First-principles data

Within r²SCAN, rhombohedral NiRh3B3 in R-3 is found to have a cell volume V (hexagonal axes, 42 atoms) of 433.4 Å³ and a volume per atom of 10.32 Å³. hexagonal Li2Te in P6_3/mmc was studied in HSE, where its cell volume V equals 136.9 Å³ and its number of formula units Z equals 2.